Calculations on Au6Bi3Te2Se (space group #8) with mBEEF yield a unit-cell volume (24 atoms) of 569.9 Å³ and a volume per atom of 23.75 Å³.